HSE06 predicts that Ti3NiS6 in P-31c, No. 163 has a calculated single-spin-channel band gap of 1.13 eV.

HSE06 predicts that Ruddlesden–Popper Ru2Sr3O7 in I4/mmm, No. 139 has a calculated single-spin-channel band gap of 1.46 eV.

HSE06 gives Pu2SmO6 in P-3m1, No. 164 (remark: 4f levels left out) a calculated single-spin-channel band gap of 4.85 eV.

HSE06 predicts that PdBiF6 in Fm-3m, No. 225 has a calculated single-spin-channel band gap of 2.88 eV.

HSE06 predicts that Co2Ag3Br8 in C2/m, No. 12 has a calculated single-spin-channel band gap of 3.02 eV.

HSE06 gives Cs3Na2LaF9 in P-3m1 a calculated single-spin-channel band gap of 8.84 eV.

HSE06 gives Cs2KMnAs2 in Ibam a calculated single-spin-channel band gap of 1.92 eV.

HSE06 predicts that Fe2Sr3GeO9 in P-3m1, No. 164 has a calculated single-spin-channel band gap of 2.37 eV.